DFT results

[r²SCAN+rVV10] La4Mg3Sn in R-3m: total magnetic moment = 0.00 μB/formula unit
[HSE06+D3] Mg3CdTe3S in R3m, No. 160: total magnetic moment = 0.00 μB/formula unit
[r2SCAN meta-GGA] WNi6Sn in Pmmn, No. 59: net moment per formula unit = 0.00 μB
[r2SCAN meta-GGA] U4PdGa12 in Im-3m, No. 229: net moment = 0.00 μB/formula unit
[r²SCAN+U] BaZnNiF7 in P21/c, No. 14: total spin moment per formula unit = 1.0 μB
[r2SCAN meta-GGA] FeNi2ZnC in P4/mmm: net moment = 0.00 μB/formula unit
[r2SCAN meta-GGA] CoTiO3 in R-3 (remark: other calculations of this phase find no net moment): total spin moment = 3.0 μB per formula unit
[r2SCAN meta-GGA] ScWFe in Imma, No. 74: magnetic moment = 0.00 μB/formula unit
[HSE06 hybrid DFT] Li15(N3)Te7 in Cm, No. 8: total spin moment = 0.00 μB per formula unit
[r²SCANh] strontium gallate in P21/m, No. 11: net magnetic moment per formula unit = 0.00 μB
[r²SCAN0] calcium orthovanadate in Cmce, No. 64: net magnetic moment = 0.00 μB per formula unit
[GGA-PBEsol] L10 NiFe in P4/mmm, No. 123: net magnetic moment = 3.20 μB/formula unit
[r²SCAN+rVV10] Ni2PdS6 in P21/c, No. 14: magnetic moment = 0.00 μB per formula unit
[r²SCAN+U] VSbO2Br in P21/m, No. 11: magnetic moment = 0.00 μB/formula unit
[GGA-PBEsol] Co2NiCu2 in R-3m (remark: other calculations of this phase find no net moment): net moment = 3.84 μB per formula unit
[r2SCAN meta-GGA] Li3Pu2TiS6 in C2/m, No. 12: magnetic moment per formula unit = 11.00 μB
[r2SCAN meta-GGA] Ti15MnC15H in R-3m, No. 166: total magnetic moment = 2.87 μB/formula unit
[GGA-PBE] Gd2HfTaN4 in P2/m: magnetic moment = 13.66 μB per formula unit
[GGA-PBEsol] Cr2GeC MAX phase in P63/mmc (remark: the magnetic order is undecided): total spin moment = 0.00 μB per formula unit
[r²SCAN+rVV10] RuPSe in P21/c, No. 14: net magnetic moment = 0.00 μB per formula unit
[r²SCAN+rVV10] Sc4GaTe3 in P2/c, No. 13: magnetic moment per formula unit = 0.00 μB
[r2SCAN meta-GGA] ZrNbN2 in P63/mmc, No. 194: total spin moment per formula unit = 0.00 μB
[r2SCAN meta-GGA] LaCoH5 in Immm: total spin moment = 0.00 μB/formula unit
[r2SCAN meta-GGA] ZnRh5S8 in F-43m, No. 216: magnetic moment = 3.00 μB per formula unit
[r²SCAN+U] Cu6NbO8 in F222, No. 22: total spin moment = 1.00 μB per formula unit
[HSE06 hybrid DFT] Cs2CrSnCl6 in I4/mmm: magnetic moment = 4.0 μB/formula unit
[DFT-LDA] Mo2InGaO6 in Pm, No. 6 (remark: another spin order may be lower): total magnetic moment per formula unit = 1.82 μB
[optB88-vdW] Mg2Ti3Ag in P4/mmm, No. 123 (remark: doubtful: it relaxed to a cell whose proportions differ from the given one's by over 8%; another spin order may be lower): total spin moment = 1.15 μB per formula unit
[r2SCAN meta-GGA] Zr4TiN5 in I4/m: net magnetic moment = 0.00 μB per formula unit
[r2SCAN meta-GGA] Ag6SnBi in Pmm2, No. 25: magnetic moment = 0.00 μB per formula unit
[r2SCAN meta-GGA] TaNiOs2 in C2/m, No. 12: total spin moment = 0.00 μB/formula unit
[revTPSS] rubidium tetrachlorocuprate in Cmce, No. 64: magnetic moment = 1.00 μB/formula unit